WMoC2 (Imm2)
functional: DFT-r2SCAN
cell volume: 83.02 Å³
number of formula units Z: 2
volume per atom: 10.38 Å³

ordered InSb₀.₅As₀.₅ (P3m1, No. 156)
functional: PBE+D3(BJ)
unit cell volume: 127.0 Å³
number of atoms in the cell: 4

Zn₃HgS₃Se (Pm, No. 6)
functional: DFT-PBE
unit-cell volume: 178.0 Å³
number of formula units Z: 1

AgMgGaTe₃ (Cm, No. 8)
functional: DFT-r2SCAN
unit cell volume: 382.0 Å³
number of formula units Z: 2

ScAl₂Ga₂N₅ (R3m, No. 160)
functional: DFT-HSE06
unit-cell volume (hexagonal axes): 346.8 Å³
number of atoms in the cell: 30
volume per atom: 11.56 Å³

Sc₅PTe₄ (Immm, No. 71)
functional: PET-MAD-S 1.6 (machine-learned potential)
unit-cell volume (20 atoms): 482.6 Å³

Co₃ZnGe₂ (P6/mmm, No. 191)
functional: DFT-r2SCAN
unit cell volume: 82.02 Å³
number of formula units Z: 1

Ag₂RhF₅ (Cmcm, No. 63)
functional: DFT-r2SCAN
volume of the unit cell: 511.0 Å³
number of atoms in the cell: 32

Zr₂V₃Ir (P6₃/mmc, No. 194)
functional: DFT-r2SCAN
conventional cell volume: 198.0 Å³
number of atoms in the cell: 12

CaCu2SiTe4 (I-42m)
functional: DFT-HSE06
cell volume V (Z = 2): 477.3 Å³

Sn₂Se₃S (R-3m, No. 166)
functional: DFT-r2SCAN
conventional cell volume (hexagonal axes): 948.3 Å³
number of formula units Z: 6

RhPS (P2₁3, No. 198)
functional: DFT-r2SCAN
cell volume: 181.5 Å³
number of formula units Z: 4

HfSn₃O₈ (C2/m, No. 12)
functional: DFT-PBE
cell volume V (24 atoms): 302.6 Å³
volume per atom: 12.61 Å³

InAlS₂ (I-42d, No. 122)
functional: r2SCAN+rVV10
unit cell volume: 386.4 Å³
number of formula units Z: 4
volume per atom: 24.15 Å³

MgZr₃N (Pmmm, No. 47)
functional: MACE-MPA-0 (machine-learned potential)
cell volume (5 atoms): 95.53 Å³
volume per atom: 19.11 Å³

ScO₂H (R-3m, No. 166)
functional: DFT-PBE
conventional cell volume (hexagonal axes, Z = 3): 122.4 Å³

KBrF₂ (C2/m, No. 12)
functional: DFT-HSE06
cell volume V (8 atoms): 196.4 Å³

demicheleite-(Br) (bismuth sulfobromide)
functional: SevenNet-l3i5+D3(BJ) (machine-learned potential)
unit cell volume (Z = 4): 322.8 Å³

Cs2HgTe2 (I4/mmm)
functional: r2SCAN+rVV10
volume of the unit cell: 546.8 Å³
number of atoms in the cell: 10

Y3InN (Pm-3m)
functional: DFT-r2SCAN
unit cell volume: 111.3 Å³
number of formula units Z: 1

EuF2 (Fm-3m)
functional: DFT-PBEsol
unit cell volume: 191.2 Å³
number of atoms in the cell: 12

sodium bismuthate (Pnma, No. 62)
functional: DFT-r2SCAN
volume of the conventional unit cell: 258.4 Å³
number of formula units Z: 4

Ba₂LaRh (P4/nmm, No. 129)
functional: r2SCAN+rVV10
unit cell volume: 338.8 Å³
number of atoms in the cell: 8

InGaAsSb (Pmm2)
functional: MACE-MPA-0 (machine-learned potential)
unit cell volume: 119.2 Å³
number of atoms in the cell: 4
volume per atom: 29.80 Å³